Computed values

TASK predicts that Sn2Rb2O3 (Pmmn) has a theoretical difference between the minimum direct gap and the fundamental gap with the TASK functional of 0.00 eV.